First-principles data

AMSET without the carriers' screening of phonons (r2SCAN's bands fitted to HSE06's, with spin-orbit coupling) run on Y2ScN3 (P-3m1) finished: mobility of electrons at 300 K by AMSET = 546 cm²/(V s), peak power factor with electrons at 300 K by AMSET = 20.9 μW/(cm K²), Seebeck coefficient with 10¹⁹ electrons per cm³ at 300 K by AMSET = -188 μV/K, peak figure of merit with electrons at 300 K for an assumed lattice = 0.56, mobility of electrons at 300 K by AMSET along the second-best axis = 540 cm²/(V s), rate at which polar phonons scatter electrons in the pure crystal at 300 K = 12.4 per ps
AMSET in r2SCAN run on MgZn4InAlO8 (Pm), temperature: 300, carriers: electrons, doping: 19 finished: mobility of electrons at 300 K by AMSET = 134 cm²/(V s), Seebeck coefficient with 10¹⁹ electrons per cm³ at 300 K by AMSET = -130 μV/K, peak power factor with electrons at 300 K by AMSET = 2.6 μW/(cm K²)